Simulation summary

Formula & Space group & Theory & Remark & Result \\
\hline
bcc Pd & - & LDA & - & cell volume V 28.62 Å³; number of atoms in the cell 2 \\
Ni8Sn & No. 139 & r2SCAN & - & cell volume V (Z = 2) 206.1 Å³ \\
alpha-SnS & - & r2SCAN+rVV10 & - & cell volume V (Z = 4) 195.7 Å³ \\
NbCrN2 & No. 156 & PBE & - & cell volume V 47.30 Å³; number of atoms in the cell 4 \\
Ga2Al5P7 & No. 160 & GFN1-xTB (tight binding) & - & cell volume V (hexagonal axes) 911.8 Å³; number of formula units Z 3; volume per atom 21.71 Å³ \\
Y3Te2S2 & No. 12 & OFR2 & - & cell volume V 404.0 Å³; number of atoms in the cell 14; volume per atom 28.85 Å³ \\
TaRuN2 & No. 150 & SG4 & - & cell volume V (12 atoms) 130.4 Å³ \\
C2H12F6N6Ti & No. 12 & rVV10 & - & cell volume V (54 atoms) 521.7 Å³ \\
BaMn2Si2 & I4/mmm & HSE06 & doubtful: it relaxed to a cell whose proportions differ from the given one's by over 8% & cell volume V (Z = 2) 216.0 Å³ \\
ScTiGe4 & No. 38 & r2SCAN & - & cell volume V (12 atoms) 206.3 Å³ \\
Hf4PtCu & No. 123 & PBEsol & - & cell volume V 111.2 Å³; number of formula units Z 1 \\
KCrBrCl2 & No. 123 & r2SCAN+U+rVV10 & - & cell volume V (Z = 1) 126.7 Å³; volume per atom 25.34 Å³ \\
Hf8Co & No. 139 & r2SCAN & - & cell volume V (Z = 2) 368.1 Å³ \\
ZnZr3 & No. 63 & PBEsol & - & cell volume V (16 atoms) 319.6 Å³; volume per atom 19.98 Å³ \\
Ba2OsH6 & No. 164 & PBE & - & cell volume V 126.2 Å³; number of formula units Z 1 \\
W2Ti2Te5Se3 & No. 6 & rVV10 & - & cell volume V 307.7 Å³; number of formula units Z 1; volume per atom 25.64 Å³ \\
GaAlP2 & No. 31 & PBE & - & cell volume V 167.0 Å³; number of formula units Z 2 \\
SrPdAgAsSb & P4/nmm & r2SCAN & - & cell volume V 231.1 Å³; number of formula units Z 2; volume per atom 23.11 Å³ \\
GaBAs2 & No. 160 & AM05 & - & cell volume V (hexagonal axes) 216.0 Å³; number of atoms in the cell 12; volume per atom 18.00 Å³ \\
SrLaAlTiO6 & F-43m & r2SCAN & - & cell volume V 454.0 Å³; number of formula units Z 4; volume per atom 11.35 Å³ \\
CaPdPtGe2 & No. 129 & r2SCAN & - & cell volume V 188.1 Å³; number of formula units Z 2 \\
V2Al3 & No. 12 & SevenNet-l3i5 (machine-learned potential) & doubtful: it relaxed to a cell whose proportions differ from the given one's by over 8% & cell volume V 142.9 Å³; number of atoms in the cell 10 \\
ErPtBi & No. 216 & PET-OMat-S (machine-learned potential) & - & cell volume V (12 atoms) 301.7 Å³; volume per atom 25.14 Å³ \\
Sr2PtSe & P4/mmm & PBEsol & - & cell volume V (4 atoms) 114.7 Å³ \\